{"compound": "CdCaAsI", "space_group": "Pmm2", "method": "PBE+D3(BJ)", "cell volume (4 atoms) [Å³]": 150.9, "volume per atom [Å³]": 37.72}